First-principles data

## RbNTeO₃F₄ in P1̄, No. 2
r²SCAN results
volume of the conventional unit cell: 627.2 Å³
number of formula units Z: 4
volume per atom: 15.68 Å³